Simulation summary

## Mn2CoB2 (space group P4/mbm, #127)
r2SCAN, harmonic, at constant volume results
harmonic phonon specific heat C_ph at 298 K using the r2SCAN functional: 95.5 J/(mol K)

## BaNiTiS3 (space group Cmcm, #63)
r2SCAN results
convex hull distance ΔE_hull: 39 meV atom⁻¹
cohesive energy of the solid: 4.97 eV per atom
D(E_F): 0.23 per eV per atom
bare electronic specific heat coefficient γ: 3.30 mJ/(mol K²)
ρ: 4.84 g/cm^3

## AuZn2Sn (space group Cm, #8)
r2SCAN results
convex hull distance ΔE_hull: 138 meV atom⁻¹
cohesive energy of the solid: 2.42 eV per atom
D(E_F): 0.32 per eV per atom
bare electronic specific heat coefficient γ: 3.00 mJ/(mol K²)
ρ: 9.39 g/cm^3
DFT+SOC formation energy: -0.014 eV per atom

## La6MnSn2S14 (space group P3, #143)
r2SCAN results
phonon contribution to the entropy (T = 50 K): 87 J/(mol K)
phonon contribution to the entropy (T = 100 K): 262 J/(mol K)
phonon contribution to the entropy (T = 200 K): 557 J/(mol K)
phonon contribution to the entropy (T = 298 K): 761 J/(mol K)
phonon contribution to the entropy (T = 600 K): 1145 J/(mol K)
phonon contribution to the entropy (T = 1000 K): 1435 J/(mol K)

## Fe3B (space group Pnma), +1.5% uniaxial strain along [001]
PBEsol+DMFT results
electronic heat capacity coefficient: 45.52 mJ/(mol K²)

## Ni7B (space group C2/m, #12)
PET-OMat, harmonic, on a structure that the potential relaxed and DFT didn't results
upper-to-lower edge frequency ratio of the lowest phonon band gap (machine-learning potential, 1 if no gap): 1.41
zero-point vibrational energy (ZPVE) from a machine-learning interatomic potential: 44.7 meV atom⁻¹
MLIP vibrational entropy S_vib at 298 K: 205.6 J/(mol K)

## Na3(CO3)2 (space group Pnnm)
r2SCAN results
convex hull distance ΔE_hull: 37 meV atom⁻¹
cohesive energy of the solid: 4.92 eV per atom
D(E_F): 0.46 per eV per atom
bare electronic specific heat coefficient γ: 12.0 mJ/(mol K²)
ρ: 2.33 g/cm^3

## La5InS8 (space group I-4, #82)
r2SCAN results
phonon contribution to the entropy (T = 50 K): 62 J/(mol K)
phonon contribution to the entropy (T = 100 K): 181 J/(mol K)
phonon contribution to the entropy (T = 200 K): 372 J/(mol K)
phonon contribution to the entropy (T = 298 K): 500 J/(mol K)
phonon contribution to the entropy (T = 600 K): 736 J/(mol K)
phonon contribution to the entropy (T = 1000 K): 914 J/(mol K)